First-principles data

DFT (r2SCAN) run on Ti2CrAu in No. 123 finished: Drude plasma energy ħΩ_p = 4.57 eV, root-mean-square Fermi velocity = 3.91 ×10⁵ m/s, ρ_0 × λ = 9.94 ×10⁻¹⁶ Ω m², plasma frequency along the direction where it is lowest = 4.36 eV, largest principal plasma frequency = 4.68 eV, product of bulk resistivity and mean free path (ρ_0λ) along the optimal axis = 9.75 ×10⁻¹⁶ Ω m²
DFT (r2SCAN) run on VWRuPt in No. 47 finished: elastic modulus c44 = 185 GPa, elastic modulus c55 = 231 GPa, elastic modulus c66 = 178 GPa
dielectric-dependent PBE0 run on a-Al0.6Sc0.4O1.29N0.14/GaN (remark: a learned potential made the glass) finished: computed gate dielectric bandgap = 5.926 eV
DFT (r2SCAN) run on Ca2SiO4 in No. 14 finished: energy above hull (E_hull) = 7 meV atom⁻¹, cohesive energy = 6.21 eV atom⁻¹, D_calc = 3.04 g/cm³ [experiment: density = 3.27 g/cm³ (β, 298 K)]
r²SCAN with HSE06 band edges run on rutile TiO2 in P42/mnm, Mg on Ti's site, in the growth that favours it most (remark: further charges may be stable) finished: ΔE_f(q = 0) with the Fermi energy at the VBM = 3.67 eV, ΔE_f(q = -2) with the Fermi energy at the VBM = 4.03 eV
DFT (r2SCAN) run on Ni3IrGe2 in No. 26 (remark: metallic, and in good metals electrons carry most of the heat) finished: B/G ratio = 3.59, longitudinal sound velocity v_L = 5.02 km s⁻¹, transverse elastic wave velocity v_t = 2.26 km s⁻¹, Debye velocity = 2.55 km s⁻¹, Θ_D = 328 K, κ_L,min = 0.99 W/m-K
r²SCAN+rVV10 run on Rb3PrTb2Se6 in C2/m (remark: 4f levels left out) finished: energy above hull (E_hull) = 3 meV atom⁻¹, D_calc = 5.29 g/cm³
HSE06+D3 run on SiCl3 in R-3 finished: length of lattice vector a = 6.417 Å, unit-cell parameter c = 21.26 Å, D_calc = 1.767 g/cm³, mean nearest-neighbour distance = 2.028 Å, minimum first-shell distance around Si = 2.028 Å, longest Si–neighbour distance in the first coordination sphere = 2.028 Å
hybrid DFT (HSE06) run on InGaP2 in P3m1 finished: computed energy gap = 1.46 eV [experiment: InGaP2 (phase not stated): band gap = 1.8 eV]
DFT (r2SCAN) run on ZrCu4Al in No. 216 (remark: metallic, and in good metals electrons carry most of the heat) finished: carrier thermal conductivity at 300 K according to the Wiedemann–Franz law = 20 W/m-K, B/G ratio = 3.13, longitudinal sound velocity v_L = 5.33 km s⁻¹, transverse elastic wave velocity v_t = 2.52 km s⁻¹, Debye velocity = 2.84 km s⁻¹, Θ_D = 353 K, κ_L,min = 1.0 W/m-K
r²SCAN+U run on RbFeBP2O8(OH) in No. 14 finished: B/G ratio = 1.51, longitudinal sound velocity v_L = 5.01 km s⁻¹, transverse elastic wave velocity v_t = 2.97 km s⁻¹, Debye velocity = 3.29 km s⁻¹, Θ_D = 422 K, κ_L,min = 1.1 W/m-K
hybrid DFT (HSE06) run on CrHBr4 in No. 15 finished: maximum absolute site-projected moment within Cr spheres = 2.92 Bohr magnetons
DFT (r2SCAN) run on CoRh5Ga4 in No. 123 finished: maximum sphere-projected spin moment = 2.29 Bohr magnetons
DFT (r2SCAN) run on Sr6NiIn2 in P-62m finished: spectral width of the hyperbolic region = 0.00 eV, C* (CIE L*C*h) = 7, lightness in CIE L*a*b* colour space = 80, CIE a* = -3, b* value = 7, lowest plasma energy E_p over electric-field directions = 1.45 eV
DFT (r2SCAN) run on ErAuAl in No. 62, (100) slab, terminated by Er over Al finished: electron work function = 2.72 eV
r²SCAN+rVV10 run on LaInSe2 in Amm2 finished: electron DOS mass m_de = 1.2 mₑ, CB effective density of states at 300 K = 3.5e+19 cm^-3, energy separation between the two lowest conduction bands = 1.12 eV, m_h* = 0.37 mₑ, m*_DOS,h = 0.45 mₑ, N_V (300 K) = 7.5e+18 cm^-3